Calculated properties

r2SCAN+U predicts that monoclinic MnNiAg2O4 [P2/m] has an energy offset ΔE to the next same-spin valence band of 0.99 eV. DFT (r2SCAN) gives orthorhombic NpBaLiN3 [Cmcm] an energy offset ΔE to the next same-spin valence band of 0.14 eV. r2SCAN+rVV10 predicts that monoclinic C4H16ClN8NpO6 [C2/c] has an energy offset ΔE to the next same-spin valence band of 0.00 eV and a separation of the valence-band edges of the two spin channels of 1.60 eV. DFT (r2SCAN) gives monoclinic HgNa2CsF6 [C2/m] an energy offset ΔE to the next same-spin valence band of 0.14 eV. DFT (r2SCAN) predicts that LaCu2O4 [C2/c] has an energy offset ΔE to the next same-spin valence band of 0.71 eV. r2SCAN+U predicts that KY2MnO5 [Immm] has an energy offset ΔE to the next same-spin valence band of 1.05 eV. DFT (r2SCAN) gives tetragonal CaCuCmO3Cl [P4/nmm] an energy offset ΔE to the next same-spin valence band of 0.00 eV. r2SCAN+U predicts that monoclinic VAc2CaO6 [P2_1/c] has an energy offset ΔE to the next same-spin valence band of 0.00 eV. r2SCAN+U gives monoclinic Au2NiF8 [P2_1/c] an energy offset ΔE to the next same-spin valence band of 0.06 eV. DFT (r2SCAN) predicts that monoclinic HgCsF4 [C2/c] has an energy offset ΔE to the next same-spin valence band of 0.00 eV. r2SCAN+U gives monoclinic NiFeP2O8 [P2_1/m] an energy offset ΔE to the next same-spin valence band of 0.00 eV. r2SCAN+U+rVV10 predicts that trigonal VBr2 [P-3m1] has an energy offset ΔE to the next same-spin valence band of 0.00 eV. r2SCAN+rVV10 predicts that orthorhombic NpCuNaTe3 [Cmcm] has an energy offset ΔE to the next same-spin valence band of 0.09 eV. r2SCAN+rVV10 gives triclinic C16H20CoN14S2 [P-1] an energy offset ΔE to the next same-spin valence band of 0.12 eV and a separation of the valence-band edges of the two spin channels of 0.49 eV. r2SCAN+U gives monoclinic TiCoBi2O6 [Pm] an energy offset ΔE to the next same-spin valence band of 0.38 eV. DFT (r2SCAN) predicts that PuTaO4 [P2/c] has an energy offset ΔE to the next same-spin valence band of 0.14 eV. DFT (r2SCAN) predicts that orthorhombic Pu2MnSrN4 [Cmcm] has an energy offset ΔE to the next same-spin valence band of 0.00 eV. r2SCAN+U gives LaCe2UO8 [Pmmm] an energy offset ΔE to the next same-spin valence band of 1.19 eV. DFT (r2SCAN) predicts that hexagonal Mg3Eu4H14 [P-62m] has an energy offset ΔE to the next same-spin valence band of 0.00 eV and a separation of the valence-band edges of the two spin channels of 2.47 eV. DFT (r2SCAN) gives UP2O8I [C2/m] an energy offset ΔE to the next same-spin valence band of 0.05 eV. r2SCAN+rVV10 gives rhombohedral GdCsPo2 [R-3m] an energy offset ΔE to the next same-spin valence band of 0.00 eV. DFT (r2SCAN) predicts that rhombohedral OsCaF6 [R-3] has an energy offset ΔE to the next same-spin valence band of 0.62 eV. r2SCAN+U+rVV10 predicts that trigonal VSnCl6 [P-31c] has an energy offset ΔE to the next same-spin valence band of 0.00 eV. r2SCAN+U predicts that tetragonal Mn4Sm8Ba5O21 [I4/m] has an energy offset ΔE to the next same-spin valence band of 0.00 eV.